DFT results

According to r²SCAN, orthorhombic Mn4FeCoAl6 (Amm2) (remark: doubtful; another spin order may be lower) has a total magnetic moment per formula unit of 11.29 μB.

According to r²SCAN, CuPdTe4 (P2/m) has a total magnetic moment per formula unit of 0.00 μB.

At the r²SCAN level, tetragonal Sc3MgRu2 (P4/mmm) shows a total magnetic moment per formula unit of 0.00 μB.

At the r2SCAN+rVV10 level, tetragonal Bi2GaI4 (P-421m) shows a total magnetic moment per formula unit of 0.00 μB.

At the HSE06+D3(BJ) level, trigonal ZrMoS3Te (P3m1) (remark: another spin order may be lower) shows a total magnetic moment per formula unit of 0.81 μB.

According to GGA-PBEsol, Pt10NiPd (Cm) (remark: another spin order may be lower) has a total magnetic moment per formula unit of 2.25 μB.

According to r²SCAN, rhombohedral NiPd (R-3m) has a total magnetic moment per formula unit of 1.2 μB.

According to r²SCAN, TaV2Si (I-42m) has a total magnetic moment per formula unit of 0.00 μB.

According to r2SCAN+rVV10, trigonal TaVC (P3m1) has a total magnetic moment per formula unit of 0.00 μB.

According to r2SCAN+U, Cs4PuO5 (I4) has a total magnetic moment per formula unit of 0.00 μB.

At the r2SCAN+rVV10 level, trigonal SnGeTe3 (P-31m) shows a total magnetic moment per formula unit of 0.00 μB.

According to r2SCAN+rVV10, cubic Th3Sb2As2 (I213) has a total magnetic moment per formula unit of 0.00 μB.